SrB4O7 in Pmn21, (010) surface, ending in 2 O over 2 B and SrO, from the bulk band edges; r2SCAN; E_vac − E_CBM -1.02 eV